We ran r2SCAN on Zr2TiS4 [C2/m, No. 12] and found that its Zr 4d partial density of states at the Fermi level per eV per Zr atom is 0.66, its Ti 3d partial density of states at the Fermi level per eV per Ti atom is 0.92 and its S 3p partial density of states at the Fermi level per eV per S atom is 0.068.
We ran r2SCAN on FeTi3S6 [R-3, No. 148] and found that its Fe 3d partial density of states at the Fermi level per eV per Fe atom is 0.62, its Ti 3d partial density of states at the Fermi level per eV per Ti atom is 0.79 and its S 3p partial density of states at the Fermi level per eV per S atom is 0.062.
We ran r2SCAN on Y3Ir2Si4 [C2/m, No. 12] and found that its Y 4d partial density of states at the Fermi level per eV per Y atom is 0.59, its Ir 5d partial density of states at the Fermi level per eV per Ir atom is 0.35 and its Si 3p partial density of states at the Fermi level per eV per Si atom is 0.18.
When Zr6Co16Al7 [Fm-3m, No. 225] is calculated with r2SCAN, the Zr 4d partial density of states at the Fermi level per eV per Zr atom is 0.57, the Co 3d partial density of states at the Fermi level per eV per Co atom is 0.80 and the Al 3p partial density of states at the Fermi level per eV per Al atom is 0.31.
We ran r2SCAN on Mg8InAl2 [Imm2] and found that its In 5s partial density of states at the Fermi level per eV per In atom is 0.054, its In 5p partial density of states at the Fermi level per eV per In atom is 0.56 and its Al 3p partial density of states at the Fermi level per eV per Al atom is 0.55.
When Ti3Te [P21/m, No. 11] is calculated with r2SCAN, the Ti 3d partial density of states at the Fermi level per eV per Ti atom is 0.75, the Te 5s partial density of states at the Fermi level per eV per Te atom is 0.010 and the Te 5p partial density of states at the Fermi level per eV per Te atom is 0.055.
When Y3RhSn3 [C2/m, No. 12] is calculated with r2SCAN, the Y 4d partial density of states at the Fermi level per eV per Y atom is 0.78, the Rh 4d partial density of states at the Fermi level per eV per Rh atom is 0.52, the Sn 5s partial density of states at the Fermi level per eV per Sn atom is 0.018 and the Sn 5p partial density of states at the Fermi level per eV per Sn atom is 0.31.
When Sc6CuSe2 [P-62m, No. 189] is calculated with r2SCAN, the Sc 3d partial density of states at the Fermi level per eV per Sc atom is 1.23, the Cu 3d partial density of states at the Fermi level per eV per Cu atom is 0.12 and the Se 4p partial density of states at the Fermi level per eV per Se atom is 0.044.
When Rb4PaNp3Te8 [R-3m, No. 166] is calculated with r²SCAN+rVV10, the Pa 6d partial density of states at the Fermi level per eV per Pa atom is 0.39, the Pa 5f partial density of states at the Fermi level per eV per Pa atom is 1.68, the Np 6d partial density of states at the Fermi level per eV per Np atom is 0.33, the Np 5f partial density of states at the Fermi level per eV per Np atom is 0.079, the Te 5s partial density of states at the Fermi level per eV per Te atom is 0.002 and the Te 5p partial density of states at the Fermi level per eV per Te atom is 0.030.
We ran r²SCAN+U on La16Ni8O33 [I-4, No. 82] and found that its La 5d partial density of states at the Fermi level per eV per La atom is 0.002, its La 4f partial density of states at the Fermi level per eV per La atom is 0.001, its Ni 3d partial density of states at the Fermi level per eV per Ni atom is 0.093 and its O 2p partial density of states at the Fermi level per eV per O atom is 0.045.
When TiTaNbRh [P4mm, No. 99] is calculated with r2SCAN, the Ti 3d partial density of states at the Fermi level per eV per Ti atom is 0.59, the Ta 5d partial density of states at the Fermi level per eV per Ta atom is 0.46, the Nb 4d partial density of states at the Fermi level per eV per Nb atom is 0.62 and the Rh 4d partial density of states at the Fermi level per eV per Rh atom is 0.43.
When Y2Au3Si2 [C2/m, No. 12] is calculated with r2SCAN, the Y 4d partial density of states at the Fermi level per eV per Y atom is 0.44, the Au 5d partial density of states at the Fermi level per eV per Au atom is 0.080 and the Si 3p partial density of states at the Fermi level per eV per Si atom is 0.22.